Calculated properties

Calculations on the C 1s core level of γ-MoC (P-6m2) with hybrid DFT (HSE06) yield a binding energy with respect to E_F of 281.90 eV.
With DFT (r2SCAN), we obtain for the V 2p level in TiVN2 (P4/mmm, no. 123) (reference: vanadium, in space group 229) a binding energy with respect to E_F of 512.76 eV, a core-level binding energy shift of 0.66 eV, an initial-state core-level shift of 0.80 eV and a BE shift due to core-hole screening of -0.13 eV.
Calculations on the Ti 2p core level of Ti2Ag (I4/mmm) (reference: titanium, in space group 194) with DFT (r2SCAN) yield a binding energy with respect to E_F of 453.96 eV, a core-level binding energy shift of 0.16 eV, an initial-state core-level shift of 0.17 eV and a BE shift due to core-hole screening of -0.01 eV.
With DFT (r2SCAN), we obtain for the Sb 3d core level of Pd12Au3Sb (P4/mmm) (reference: antimony, in space group 166) a binding energy with respect to E_F of 528.48 eV, a core-level binding energy shift of 0.28 eV, an initial-state core-level shift of 0.12 eV and a BE shift due to core-hole screening of 0.15 eV.
With DFT (r2SCAN), we obtain for the Al 2p level in MgAu5Al (P4/mmm, no. 123) (reference: aluminium, in space group 225) a binding energy with respect to E_F of 72.91 eV, a core-level binding energy shift of 0.21 eV, an initial-state core-level shift of -0.07 eV and a BE shift due to core-hole screening of 0.28 eV.